formula; space group; theory; remark; result
moskvinite KNa2O15Si6Y; -; r2SCAN meta-GGA; -; "max. phonon frequency 1179 1/cm; highest zone-center longitudinal optical phonon frequency 1176 1/cm; average phonon frequency 478 1/cm; Debye temperature θD from the average phonon frequency 918 K; widest gap in the phonon density of states 105 1/cm; ZPE 89.0 meV per atom"
MgS4Ta2; Imm2; r2SCAN meta-GGA; -; "max. phonon frequency 417 1/cm; highest zone-center longitudinal optical phonon frequency 414 1/cm; average phonon frequency 250 1/cm; Debye temperature θD from the average phonon frequency 479 K; widest gap in the phonon density of states 0 1/cm; ZPE 46.4 meV per atom"
Mg6O8Ti; Fm-3m; r2SCAN meta-GGA; -; "max. phonon frequency 736 1/cm; highest zone-center longitudinal optical phonon frequency 736 1/cm; average phonon frequency 397 1/cm; Debye temperature θD from the average phonon frequency 762 K; widest gap in the phonon density of states 0 1/cm; ZPE 73.8 meV per atom"
T′-CuNd2O4; I4/mmm; r2SCAN meta-GGA; -; "max. phonon frequency 595 1/cm; highest zone-center longitudinal optical phonon frequency 563 1/cm; average phonon frequency 289 1/cm; Debye temperature θD from the average phonon frequency 554 K; widest gap in the phonon density of states 0 1/cm; ZPE 53.7 meV per atom"
BaMg2P2; P-3m1; r2SCAN+rVV10; -; "max. phonon frequency 372 1/cm; highest zone-center longitudinal optical phonon frequency 372 1/cm; average phonon frequency 209 1/cm; Debye temperature θD from the average phonon frequency 401 K; widest gap in the phonon density of states 0 1/cm; ZPE 38.8 meV per atom"
α-Cu2O7P2; -; r2SCAN meta-GGA; -; "max. phonon frequency 1248 1/cm; highest zone-center longitudinal optical phonon frequency 1248 1/cm; average phonon frequency 484 1/cm; Debye temperature θD from the average phonon frequency 929 K; widest gap in the phonon density of states 193 1/cm; ZPE 90.1 meV per atom"
BaNiAtO6; C2; r2SCAN+U; -; "max. phonon frequency 660 1/cm; highest zone-center longitudinal optical phonon frequency 660 1/cm; average phonon frequency 337 1/cm; Debye temperature θD from the average phonon frequency 646 K; widest gap in the phonon density of states 43 1/cm; ZPE 62.7 meV per atom"
O6Ta3Ti; R-3; r2SCAN+U; -; "max. phonon frequency 753 1/cm; highest zone-center longitudinal optical phonon frequency 752 1/cm; average phonon frequency 355 1/cm; Debye temperature θD from the average phonon frequency 681 K; widest gap in the phonon density of states 54 1/cm; ZPE 66.0 meV per atom"
Cl3CrRb; C2/c; r2SCAN+U+rVV10; -; "max. phonon frequency 338 1/cm; highest zone-center longitudinal optical phonon frequency 338 1/cm; average phonon frequency 146 1/cm; Debye temperature θD from the average phonon frequency 279 K; widest gap in the phonon density of states 17 1/cm; ZPE 27.1 meV per atom"
BiITe; P3m1; r2SCAN+rVV10; -; "max. phonon frequency 157 1/cm; highest zone-center longitudinal optical phonon frequency 156 1/cm; average phonon frequency 80 1/cm; Debye temperature θD from the average phonon frequency 154 K; widest gap in the phonon density of states 0 1/cm; ZPE 14.9 meV per atom"
Co7NiSi16; Fm-3m; r2SCAN meta-GGA; -; "max. phonon frequency 405 1/cm; average phonon frequency 296 1/cm; Debye temperature θD from the average phonon frequency 567 K; widest gap in the phonon density of states 0 1/cm; ZPE 55.0 meV per atom; cv at 298 K 0.545 J/g·K"
C2Hf2Zr; R-3m; r2SCAN meta-GGA; -; "max. phonon frequency 636 1/cm; average phonon frequency 319 1/cm; Debye temperature θD from the average phonon frequency 612 K; widest gap in the phonon density of states 183 1/cm; ZPE 59.3 meV per atom; cv at 298 K 0.210 J/g·K"
half-Heusler AsLiZn; -; r2SCAN meta-GGA; -; "max. phonon frequency 377 1/cm; highest zone-center longitudinal optical phonon frequency 361 1/cm; average phonon frequency 208 1/cm; Debye temperature θD from the average phonon frequency 399 K; widest gap in the phonon density of states 125 1/cm; ZPE 38.7 meV per atom"
Bi6Se10Sn; R-3m; r2SCAN+rVV10; -; "max. phonon frequency 182 1/cm; average phonon frequency 101 1/cm; Debye temperature θD from the average phonon frequency 195 K; widest gap in the phonon density of states 0 1/cm; ZPE 18.9 meV per atom; cv at 298 K 0.192 J/g·K"
O4Pr4Se3; Amm2; r2SCAN meta-GGA; -; "max. phonon frequency 552 1/cm; highest zone-center longitudinal optical phonon frequency 519 1/cm; average phonon frequency 227 1/cm; Debye temperature θD from the average phonon frequency 436 K; widest gap in the phonon density of states 79 1/cm; ZPE 42.3 meV per atom"
CrGaO6Sb; P42nm; r2SCAN+U; -; "max. phonon frequency 794 1/cm; average phonon frequency 408 1/cm; Debye temperature θD from the average phonon frequency 783 K; widest gap in the phonon density of states 0 1/cm; ZPE 75.9 meV per atom; cv at 298 K 0.475 J/g·K"
Al2GaS6Sc; C2/c; r2SCAN meta-GGA; -; "max. phonon frequency 523 1/cm; highest zone-center longitudinal optical phonon frequency 523 1/cm; average phonon frequency 246 1/cm; Debye temperature θD from the average phonon frequency 472 K; widest gap in the phonon density of states 31 1/cm; ZPE 45.7 meV per atom"
Ba3IrO6Zn; C2/c; r2SCAN meta-GGA; may be too low, without LO-TO splitting; max. phonon frequency 622 1/cm
hexagonal H3Ho; -; r2SCAN meta-GGA; "has imaginary modes; may be too low, without LO-TO splitting"; max. phonon frequency 1449 1/cm
CsMo3Se3; P63/m; r2SCAN+rVV10; may be too low, without LO-TO splitting; max. phonon frequency 317 1/cm
CsS2Sb; P21/c; r2SCAN+rVV10; -; "max. phonon frequency 374 1/cm; highest zone-center longitudinal optical phonon frequency 374 1/cm; average phonon frequency 139 1/cm; Debye temperature θD from the average phonon frequency 266 K; widest gap in the phonon density of states 30 1/cm; ZPE 25.8 meV per atom"
Ag2GaS3; Cc; r2SCAN meta-GGA; -; "max. phonon frequency 349 1/cm; average phonon frequency 179 1/cm; Debye temperature θD from the average phonon frequency 343 K; widest gap in the phonon density of states 42 1/cm; ZPE 33.3 meV per atom; cv at 298 K 0.362 J/g·K"
Cs2MnO4; Pnma; r2SCAN+U; -; "max. phonon frequency 937 1/cm; highest zone-center longitudinal optical phonon frequency 937 1/cm; average phonon frequency 294 1/cm; Debye temperature θD from the average phonon frequency 565 K; widest gap in the phonon density of states 441 1/cm; ZPE 54.7 meV per atom"
Tb2Sn2O7; Fd-3m; r2SCAN meta-GGA; -; "max. phonon frequency 763 1/cm; average phonon frequency 343 1/cm; Debye temperature θD from the average phonon frequency 658 K; widest gap in the phonon density of states 22 1/cm; ZPE 63.8 meV per atom; cv at 298 K 0.320 J/g·K"
As4BeCdSn2; I-4; r2SCAN+rVV10; -; "max. phonon frequency 488 1/cm; highest zone-center longitudinal optical phonon frequency 488 1/cm; average phonon frequency 187 1/cm; Debye temperature θD from the average phonon frequency 359 K; widest gap in the phonon density of states 199 1/cm; ZPE 34.8 meV per atom"
CaH6O16S4; P-1; r2SCAN+rVV10; -; "max. phonon frequency 3258 1/cm; highest zone-center longitudinal optical phonon frequency 3258 1/cm; average phonon frequency 765 1/cm; Debye temperature θD from the average phonon frequency 1467 K; widest gap in the phonon density of states 1298 1/cm; ZPE 142.2 meV per atom"
Nb2Se9; P-1; r2SCAN+rVV10; -; "max. phonon frequency 328 1/cm; average phonon frequency 165 1/cm; Debye temperature θD from the average phonon frequency 316 K; widest gap in the phonon density of states 52 1/cm; ZPE 30.7 meV per atom; cv at 298 K 0.287 J/g·K"
AlB2LaO6; R-3; r2SCAN meta-GGA; -; "max. phonon frequency 1401 1/cm; highest zone-center longitudinal optical phonon frequency 1401 1/cm; average phonon frequency 543 1/cm; Debye temperature θD from the average phonon frequency 1041 K; widest gap in the phonon density of states 267 1/cm; ZPE 100.9 meV per atom"
AsBrS; P21/c; r2SCAN+rVV10; -; "max. phonon frequency 385 1/cm; highest zone-center longitudinal optical phonon frequency 385 1/cm; average phonon frequency 168 1/cm; Debye temperature θD from the average phonon frequency 322 K; widest gap in the phonon density of states 50 1/cm; ZPE 31.2 meV per atom"
MgO4W; Pbcn; r2SCAN meta-GGA; -; "max. phonon frequency 946 1/cm; average phonon frequency 405 1/cm; Debye temperature θD from the average phonon frequency 776 K; widest gap in the phonon density of states 99 1/cm; ZPE 75.2 meV per atom; cv at 298 K 0.398 J/g·K"
olivine-type Al2MgS4; -; r2SCAN meta-GGA; -; "max. phonon frequency 540 1/cm; highest zone-center longitudinal optical phonon frequency 540 1/cm; average phonon frequency 269 1/cm; Debye temperature θD from the average phonon frequency 516 K; widest gap in the phonon density of states 0 1/cm; ZPE 50.0 meV per atom"
InO6PtSr2; P21/c; r2SCAN meta-GGA; may be too low, without LO-TO splitting; max. phonon frequency 707 1/cm